Computed values

DFT (r2SCAN) run on Ni8As2P [Immm] finished: As-site Vzz = 2.87 ×10²¹ V/m², arsenic electric field gradient (EFG) asymmetry parameter = 0.24, absolute value of eQV_zz/h at the arsenic nucleus = 21.6 MHz, highest nuclear quadrupole resonance frequency of arsenic = 10.9 MHz, P-site Vzz = 3.87 ×10²¹ V/m², phosphorus electric field gradient (EFG) asymmetry parameter = 0.25